Calculated properties

Crystal, Symmetry, Functional, Unit cell volume [Å³], Number of formula units Z, Volume per atom [Å³]
M'-YTaO4, P2/c, DFT (PBE), 150.9, 2, 12.58